Ti3Nb2Mo (space group #11) was studied in r²SCAN, where its enthalpy of formation equals -0.03 eV atom⁻¹.
Within r2SCAN+U, MnFe2Sb2(PO4)6 (space group #148) (calculated at 300 K) is found to have an a-axis κph within one 100 nm crystallite of 1.2 W m⁻¹ K⁻¹, an intragrain lattice thermal conductivity along b for a grain size of 100 nm of 1.2 W m⁻¹ K⁻¹ and a lattice thermal conductivity along the c axis within a single 100 nm grain of 1.1 W m⁻¹ K⁻¹.
Within r²SCAN, LiZn2InS4 (space group I-42m) is found to have a VB1–VB2 splitting of 0.00 eV.
Within r2SCAN+U shifted to the HSE06 gap, CaFeSiO4·H2O (space group #9) is found to have a long-wavelength refractive index of 1.69, an optical dielectric constant of 2.85, a refractive index at 589 nm of 1.71, an optical birefringence (λ → ∞) of 0.010, an optical birefringence at 589 nm of 0.011 and a reciprocal dispersive power of 47.